Simulation summary

crystal & symmetry & theory & result \\
\hline
Au$_{4}$Zr$_{9}$C$_{6}$ & R$\bar{3}$m & DFT-r2SCAN & volume of the conventional unit cell (hexagonal axes, 57 atoms) 909.1 Å³ \\
Fe$_{8}$O$_{9}$ & P1 & r2SCAN+U & volume of the conventional unit cell (17 atoms) 180.4 Å³; volume per atom 10.61 Å³ \\
Ni4AuSn3 & P4/mmm & DFT-PBEsol & volume of the conventional unit cell (Z = 1) 118.5 Å³ \\
AgYSSe & R$\bar{3}$m & r2SCAN+D3(BJ) & volume of the conventional unit cell (hexagonal axes, Z = 6) 549.8 Å³ \\
Cu$_{4}$CdMgO$_{6}$ & Pmm2 & DFT-PBEsol & volume of the conventional unit cell 129.0 Å³; number of atoms in the cell 12; volume per atom 10.75 Å³ \\
Ga$_{2}$ZnLi & P4/mmm & DFT (LDA) & volume of the conventional unit cell 57.48 Å³; number of formula units Z 1 \\
A15 GaMo$_{3}$ & - & DFT-r2SCAN & volume of the conventional unit cell 120.5 Å³; number of atoms in the cell 8 \\
Mg2In2S3Te2 & P-3m1 & BEEF-vdW & volume of the conventional unit cell 252.6 Å³; number of formula units Z 1; volume per atom 28.07 Å³ \\
AlGa$_{2}$InO$_{6}$ & Pna2$_{1}$ & DFT-r2SCAN & volume of the conventional unit cell (40 atoms) 432.4 Å³ \\
Ge$_{3}$Sn$_{3}$N$_{8}$ & C2 & DFT-PBEsol & volume of the conventional unit cell 361.4 Å³; number of formula units Z 2 \\
Nb$_{2}$ZrPb$_{3}$O$_{9}$ & Cm & DFT-PBEsol & volume of the conventional unit cell (30 atoms) 407.6 Å³ \\
PdIrNb$_{2}$Si$_{2}$ & Pmc2$_{1}$ & r2SCAN+D3(BJ)-ATM & volume of the conventional unit cell 177.4 Å³; number of formula units Z 2; volume per atom 14.78 Å³ \\
Pt$_{3}$SnS$_{8}$ & C2/m & rev-vdW-DF2 & volume of the conventional unit cell (24 atoms) 473.1 Å³ \\
Ag$_{2}$BaSiSe$_{4}$ & I$\bar{4}$2m & r2SCAN+rVV10 & volume of the conventional unit cell (16 atoms) 411.2 Å³ \\
Cs2CuTlF6 & Fm-3m & DFT-r2SCAN & volume of the conventional unit cell 739.7 Å³; number of atoms in the cell 40 \\
Cd$_{2}$Ba$_{5}$Sb$_{4}$O$_{2}$ & C2/m & DFT-r2SCAN & volume of the conventional unit cell 783.9 Å³; number of atoms in the cell 26; volume per atom 30.15 Å³ \\